DFT results

compound, symmetry, case, theory, remark, result
NaAg4Br5 (sodium silver bromide), "I4/mmm, #139", +0.8% biaxial strain in the (001) plane, PBEsol, without LO-TO splitting, highest-frequency Γ mode without LO–TO splitting 171 1/cm
"interface between Pt2Si and Si (110), with Be segregated at the interface", -, -, r²SCAN with HSE06 band edges, this method failed its lab check, Schottky barrier to the conduction band 0.78 eV; Schottky barrier to the valence band 0.34 eV
BiGaTeO6, "P-31c, #163", -, r2SCAN, -, Bi 6s orbital occupancy per atom 1.9; normalized first moment of the occupied Bi 6s projected density of states about the VBM -8.33 eV; Bi 6p orbital occupancy per atom 1.2; normalized first moment of the occupied Bi 6p projected density of states about the VBM -4.35 eV; Ga 4s orbital occupancy per atom 0.5; normalized first moment of the occupied Ga 4s projected density of states about the VBM -6.47 eV
AcPdScTe3 (actinium palladium scandium telluride), "P2_1/m, #11", -, r²SCAN+rVV10, -, Drude plasma energy ħΩ_p 0.56 eV; RMS Fermi velocity 2.77 ×10⁵ m/s; ρ·λ 452 ×10⁻¹⁶ Ω m²; minimum plasma frequency 0.32 eV; highest plasma frequency ωp in any direction 0.73 eV; resistivity–mean free path product along the best axis 279 ×10⁻¹⁶ Ω m²
hafnium pyrophosphate, "P-1, #2", -, r2SCAN, -, calculated smallest direct gap 6.20 eV; calculated Eg^SOC 5.99 eV
Sc6GaP2 (scandium gallium phosphide), "Immm, #71", -, r2SCAN, -, avg. Bader charge (Sc) 1.08 e; avg. Bader charge (Ga) -2.23 e; avg. Bader charge (P) -2.12 e
MgCrSF5, "P1, #1", -, r²SCAN+U, -, elastic tensor component C11 15.3 GPa; elastic tensor component C12 9.8 GPa; elastic tensor component C13 16.2 GPa; elastic tensor component C22 32.3 GPa; elastic tensor component C23 18.3 GPa; elastic tensor component C33 31.5 GPa
1L WSSe (Se side down) on an Y (0001) electrode, -, -, r²SCAN+rVV10, -, unrelaxed W_sep 1.310 J/m2; out-of-plane spacing between the 2D layer and the electrode 2.542 angstrom; WF of the contact 3.333 eV; E_vac(with sheet) − E_vac(without sheet) 1.312 eV
Y2CoPdAl4, Amm2, -, r2SCAN, -, volume 18.5 Å3/atom
K3Tm(PO4)2, "P2_1/m, #11", -, r2SCAN, -, electron–LO-phonon coupling constant αe 3.25; polaronic binding energy of a conduction electron 168 meV; polaronic electron mass 1.1 m_e; average LO phonon energy 49 meV
orthorhombic strontium cerate, -, hole transport, HSE06 + spin-orbit coupling, -, Seebeck coefficient at 900 K and a carrier concentration of 1e+18 cm⁻³ 834 μV K⁻¹; Seebeck coefficient at 900 K and a carrier concentration of 1e+19 cm⁻³ 635 μV K⁻¹; Seebeck coefficient at 900 K and a carrier concentration of 1e+20 cm⁻³ 437 μV K⁻¹; Seebeck coefficient at 900 K and a carrier concentration of 1e+21 cm⁻³ 242 μV K⁻¹
Rb2BiAuCl6, P1, -, r²SCAN+rVV10, -, EFG tensor eigenvalue Vzz for Bi 5.35 ×10²¹ V/m²; magnitude of the Bi quadrupole coupling constant 54.6 MHz; highest nuclear quadrupole resonance frequency of bismuth 8.84 MHz